TiSn2S4Se2 (space group Cm)
functional: r2SCAN+rVV10
unit-cell volume: 416.6 Å³
number of formula units Z: 2
volume per atom: 23.14 Å³

TaS (space group P-6m2)
functional: r2SCAN
volume of the unit cell: 30.75 Å³
number of atoms in the cell: 2